Formula & Symmetry & Case & Functional & Theoretical minimum vertical band gap [eV] \\
\hline
CuGaI$_4$ & I-4 & at 1.5 GPa & DFT-HSE06 & 3.004 \\